Calculated properties

monoclinic Al2Te5Ti (No. 11) by r²SCAN+rVV10 => volume of the conventional unit cell (32 atoms) 1009 Å³, volume per atom 31.54 Å³
tetragonal Co2NiRu5 (No. 139) by r²SCAN+rVV10 => volume of the conventional unit cell 198.5 Å³, number of atoms in the cell 16
Cu4Al (P213) by DFT-PBEsol => volume of the conventional unit cell 243.9 Å³, number of formula units Z 4
monoclinic In2Na2S6Si (No. 9) by vdW-DF3-opt2 => volume of the conventional unit cell (Z = 4) 1083 Å³, volume per atom 24.61 Å³
cubic niobium monoboride (No. 225) by DFT (r2SCAN) => volume of the conventional unit cell 98.00 Å³, number of formula units Z 4
rhombohedral Eu4Ga15Y (No. 166) by PBE+U => volume of the conventional unit cell (hexagonal axes) 1288 Å³, number of atoms in the cell 60, volume per atom 21.47 Å³
CdHg2STe2 (P3m1) by DFT-PBEsol => volume of the conventional unit cell (6 atoms) 186.7 Å³
fluorite magnesium fluoride by DFT-PBE => volume of the conventional unit cell 124.7 Å³, number of atoms in the cell 12
orthorhombic C3GePb2Si2 (No. 38) by vdW-DF2 => volume of the conventional unit cell (Z = 2) 310.5 Å³
orthorhombic AgSn2Te4Tm (No. 65) by DFT (r2SCAN) => volume of the conventional unit cell 487.2 Å³, number of atoms in the cell 16
Mg8Cu2In (C2/m) by DFT (r2SCAN) => volume of the conventional unit cell (Z = 2) 456.7 Å³, volume per atom 20.76 Å³
Zn2Cd3S3Te2 (R3m) by DFT (r2SCAN) => volume of the conventional unit cell (hexagonal axes) 798.9 Å³, number of formula units Z 3, volume per atom 26.63 Å³
orthorhombic BiCu2SbSe4 (No. 31) by DFT (r2SCAN) => volume of the conventional unit cell (16 atoms) 446.1 Å³, volume per atom 27.88 Å³
tetragonal potassium ozonide (No. 140) by r²SCAN+U => volume of the conventional unit cell (32 atoms) 524.2 Å³
Rb2LaBiTeS3 (Pm) by PET-OMAD-S (machine-learned potential) => volume of the conventional unit cell (Z = 1) 251.3 Å³
trigonal As4TiZr3 (No. 156) by SevenNet-l3i5 (machine-learned potential) => volume of the conventional unit cell 159.6 Å³, number of formula units Z 1
monoclinic La4O4SSe (No. 10) by SevenNet-0 (machine-learned potential) => volume of the conventional unit cell (10 atoms) 204.2 Å³
cubic BaBi4Sb3 (No. 221) by DFT (r2SCAN) => volume of the conventional unit cell (Z = 1) 285.0 Å³, volume per atom 35.63 Å³
MgGeO3 (C2/m) by MACE-MPA-0 (machine-learned potential) => volume of the conventional unit cell (20 atoms) 226.7 Å³, volume per atom 11.33 Å³
MgAl2(CN2)4 (R-3m) by r²SCAN+rVV10 => volume of the conventional unit cell (hexagonal axes) 511.2 Å³, number of formula units Z 3
orthorhombic Nb3Ni2Ta (No. 38) by BEEF-vdW => volume of the conventional unit cell 188.9 Å³, number of formula units Z 2, volume per atom 15.74 Å³
rhombohedral GeSi7Sn2 (No. 160) by SCAN (remark: doubtful: the cell isn't fully relaxed) => volume of the conventional unit cell (hexagonal axes) 685.7 Å³, number of formula units Z 3
zinc-blende AlP (F-43m) by PBE+D3 => volume of the conventional unit cell 164.5 Å³, number of atoms in the cell 8
rhombohedral CGe2Sn7 (No. 160) by DFT (r2SCAN) => volume of the conventional unit cell (hexagonal axes) 863.3 Å³, number of formula units Z 3, volume per atom 28.78 Å³
monoclinic Ag2Ca8Rh (No. 12) by PET-OMat-S (machine-learned potential) => volume of the conventional unit cell 684.4 Å³, number of formula units Z 2, volume per atom 31.11 Å³
trigonal AlAs4Ga3 (No. 156) by DFT-PBEsol => volume of the conventional unit cell 181.9 Å³, number of formula units Z 1
orthorhombic AsGa4P3 (No. 38) by DFT (r2SCAN) => volume of the conventional unit cell 333.5 Å³, number of formula units Z 2, volume per atom 20.85 Å³
monoclinic Cd3HgTe4 (No. 6) by DFT (r2SCAN) => volume of the conventional unit cell 282.8 Å³, number of atoms in the cell 8
monoclinic Li2S3ScSeY (No. 6) by DFT-PBEsol => volume of the conventional unit cell 152.8 Å³, number of atoms in the cell 8
tetragonal Al6CuMoRu (No. 107) by DFT (LDA) => volume of the conventional unit cell (Z = 2) 294.8 Å³
monoclinic C16F48RuS7 (No. 8) by r²SCAN+rVV10 => volume of the conventional unit cell 1901 Å³, number of formula units Z 2
trigonal Co2IN (No. 156) by DFT-PBEsol (remark: doubtful) => volume of the conventional unit cell (Z = 1) 58.66 Å³